## La8RuIr5 [I-4]
r2SCAN results
V/N: 25.8 Å³/atom

## HgInTeI [P3m1], under biaxial strain of -1.6% in the (0001) plane
LDA results
electron effective mass m*: 0.10 m_0